Compound & Symmetry & Functional & Remark & Activation barrier for oxygen vacancy migration in three dimensions [eV] \\
\hline
Ba$_2$GdMoO$_6$ & C2/m, No. 12 & r²SCAN+U (on a learned potential's structures, which DFT didn't relax again where its forces were small, with any size correction from that potential's own relaxations) & here with no correction for the supercell's size & 1.01 \\